Computed values

compound; symmetry; system; method; result
Ge3P4; P-43m; -; r2SCAN; "single-crystal elastic constant C11 112 GPa; single-crystal elastic constant C12 39.7 GPa; single-crystal elastic constant C44 58.6 GPa"
Sc16O25; P1; NSP calculation; r2SCAN; ΔHf -3.73 eV atom⁻¹